Calculated properties

La₃NbSb₅ in P6₃/mcm by r²SCAN → magnetic moment 0.00 μB/formula unit
ScTeS in Immm by r²SCAN → magnetic moment 0.00 μB per formula unit